[DFT (PBE)] LiVS2 in P-3m1: cell volume V (4 atoms) = 61.92 Å³
[HSE06 hybrid DFT] hexagonal YAu₃Si₂ in P6/mmm: cell volume V = 112.1 Å³, number of atoms in the cell = 6
[HSE06 hybrid DFT] rutile GeO2 in P42/mnm: cell volume V (6 atoms) = 55.62 Å³
[DFT (PBEsol)] tetragonal Co₂NiSi₆ in I4/mmm: cell volume V (Z = 2) = 226.7 Å³
[r2SCAN meta-GGA] orthorhombic Ca₂ZnGa₂ in Cmcm: cell volume V (Z = 4) = 459.8 Å³
[HSE06 hybrid DFT] gahnite (zinc aluminate): cell volume V (56 atoms) = 527.5 Å³, volume per atom = 9.420 Å³
[r2SCAN+rVV10] monoclinic Nd₄As₅Te₃ in Pm: cell volume V (12 atoms) = 313.1 Å³, volume per atom = 26.09 Å³
[r2SCAN meta-GGA] orthorhombic SrSi₆N₈ in Imm2: cell volume V = 352.2 Å³, number of atoms in the cell = 30
[DFT-LDA] L12 Pt₃Fe (remark: not the ground state): cell volume V = 56.28 Å³, number of formula units Z = 1, volume per atom = 14.07 Å³
[MACE-MPA-0 (machine-learned potential)] tetragonal La₃FeSb in P4mm: cell volume V = 144.3 Å³, number of atoms in the cell = 5
[DFT (PBEsol)] Sr2YTaO6 in I4/m: cell volume V (Z = 2) = 278.3 Å³
[r2SCAN meta-GGA] orthorhombic NaLaZr₂O₆ in Imm2: cell volume V (Z = 2) = 270.4 Å³
[DFT (PBEsol)] cubic V₆GaSi in Pm3̄: cell volume V = 103.0 Å³, number of formula units Z = 1
[DFT (PBEsol)] rhombohedral TiBiFe₂O₆ in R3: cell volume V (hexagonal axes, 30 atoms) = 338.0 Å³
[DFT (PBEsol)] VNiSi in F-43m: cell volume V = 159.2 Å³, number of atoms in the cell = 12, volume per atom = 13.27 Å³
[GFN1-xTB (tight binding)] nevskite (bismuth monoselenide): cell volume V = 320.4 Å³, number of atoms in the cell = 12
[SevenNet-0 (machine-learned potential)] rhombohedral MgY₂Ni₉ in R3m: cell volume V (hexagonal axes, 36 atoms) = 500.0 Å³
[HSE06 hybrid DFT] rhombohedral BaSi(BO₃)₂ in R3̄: cell volume V (hexagonal axes, Z = 3) = 330.6 Å³
[r2SCAN meta-GGA] rhodium(III) oxide(II): cell volume V (20 atoms) = 203.0 Å³, volume per atom = 10.15 Å³
[DFT (PBE)] orthorhombic Pb₃Si₅ in Pmm2: cell volume V (Z = 1) = 219.5 Å³, volume per atom = 27.44 Å³
[r2SCAN meta-GGA] GaAl4PAs4 in Imm2: cell volume V (20 atoms) = 446.8 Å³, volume per atom = 22.34 Å³
[r2SCAN meta-GGA] orthorhombic NbAu₅ in Cmmm: cell volume V (12 atoms) = 211.7 Å³, volume per atom = 17.64 Å³
[PET-OMAD-S+D3(BJ) (machine-learned potential)] GeSi2N4 in P21/m: cell volume V = 153.2 Å³, number of atoms in the cell = 14
[WC] tetragonal Al₂PSb in P4/mmm: cell volume V (4 atoms) = 80.65 Å³
[SCAN] hexagonal LiCl (lithium chloride) in P6₃mc: cell volume V = 81.40 Å³, number of atoms in the cell = 4
[PET-OMat-S+D3(BJ) (machine-learned potential)] CH2As4 in P1 (remark: doubtful: it relaxed to a cell whose proportions differ from the given one's by over 8%): cell volume V = 126.1 Å³, number of atoms in the cell = 7
[rVV10] monoclinic SiTe₂F₅ in C2/m: cell volume V = 278.2 Å³, number of formula units Z = 2, volume per atom = 17.39 Å³
[DFT (PBE)] orthorhombic Ba₄PbZr₅O₁₅ in Cmmm: cell volume V (Z = 2) = 751.1 Å³
[r2SCAN meta-GGA] monoclinic RuPtInSb in Cm: cell volume V (16 atoms) = 308.9 Å³
[r2SCAN+rVV10] Cu5Ti2I13 in P1: cell volume V = 625.2 Å³, number of atoms in the cell = 20
[r2SCAN meta-GGA] triclinic Cu₂V₆O₁₅ in P1̄: cell volume V = 265.9 Å³, number of atoms in the cell = 23, volume per atom = 11.56 Å³
[EAM (force field)] beta-PdCu: cell volume V (2 atoms) = 27.31 Å³, volume per atom = 13.65 Å³